{"formula": "AgPt5Si", "sg": "P4/mmm, #123", "xc": "DFT-r2SCAN", "density [g/cm³]": 16.87, "mean distance to the nearest neighbour [Å]": 2.536, "lattice constant a [Å]": 3.924, "lattice constant c [Å]": 7.105, "mean distance from the Pt site to its first shell of neighbours [Å]": 2.681}